Calculated properties

At the r²SCAN level, SrAl2Si2 (space group P6_3/mmc) shows a ratio of absorption cross-section to particle volume for a small sphere suspended in water at wavelengths of 400 to 700 nm of 5.7 μm²/μm³ and a ratio of absorption cross-section to particle volume for a small sphere suspended in water at wavelengths of 700 to 1350 nm of 1.8 μm²/μm³.

At the r²SCAN level, Ca6La2NiMn3Ge4O24 (space group R-3) shows a mean atomic volume of 10.7 Å3/atom.

At the r²SCAN level, a (001) slab of Rh3Ni4 (about 12 Å thick ({100} on the underlying cubic axes), with Co for the outermost Rh) shows a net magnetization of 1.13 Bohr magnetons per atom.

At the GGA-PBEsol level, Cr2PdTe6 (space group P-31m) (at 2 GPa) shows a net magnetization of 0.55 Bohr magnetons per atom.

According to BEEF-vdW, the (010) surface of Y6PdCu5 (space group Cmmm) (7.3 Å film) has a workfunction of 3.38 eV.

According to ωB97X, Y2O2Se (space group P-3m1) (-3% uniaxial strain along [11-20]) has a theoretical smallest direct gap of 7.723 eV.

According to MACE-MPA-0 (machine-learned potential), NaAlTe2 (space group P-3m1) has an elastic stiffness coefficient c44 of 14.65 GPa, an ω_max(Γ) of the simulation cell of 249.0 cm^-1, a VRH Poisson's ratio of 0.266, a longitudinal acoustic velocity (polycrystalline average) of 3.467 km/s, an aggregate shear-wave velocity VS of 1.959 km/s and a ΘD (elastic) of 215.6 K.

At the r2SCAN with the coupling to phonons level, TiVC2 (space group R-3m) shows a Sommerfeld constant γ from r2SCAN of 5.73 mJ/(mol K²).

At the r²SCAN level, NdMg2RuO6 (space group Pc) (remark: 4f moments left out) shows a maximum atomic magnetic moment μ_max of 1.53 Bohr magnetons, a magnetization of 0.00 T and a ferromagnetic stabilization energy relative to the lowest competing magnetic order of -20 meV per magnetic atom.

According to r²SCAN, Ir2MnGa (space group Fm-3m) has a bare intraband plasma frequency ħω_p of 4.50 eV, a position of the lowest plasmon resonance of 20.43 eV, a total solar absorptance of an opaque surface of 48 %, a daylight transmittance of a 10 nm film of 23 % and a ⟨ε2^inter⟩ (800–2500 nm) of 20.

At the r2SCAN+U+rVV10 level, K2VI4Br2 (space group C2/m) shows a K-site Vzz of -0.31 ×10²¹ V/m², a ηQ(K) of 0.90, a magnitude of the K quadrupole coupling constant of 0.453 MHz, a maximum potassium nuclear quadrupole resonance (NQR) frequency of 0.255 MHz, a V-site Vzz of 4.48 ×10²¹ V/m² and a ηQ(V) of 0.02.

According to r2SCAN+rVV10, Y4Sb2TeSe (space group P2/m) has a ⟨q_Bader⟩(Y) of 1.71 e, a ⟨q_Bader⟩(Sb) of -1.86 e, a ⟨q_Bader⟩(Te) of -1.52 e and a ⟨q_Bader⟩(Se) of -1.58 e.